ordered Ge0.5Si2.5N4 (F-43m), under uniaxial strain of -0.8% in the [111] direction | GFN1-xTB (tight binding) | strain energy: 0.836 meV atom⁻¹ | applied uniaxial stress (σ > 0 for tension): -3.650 GPa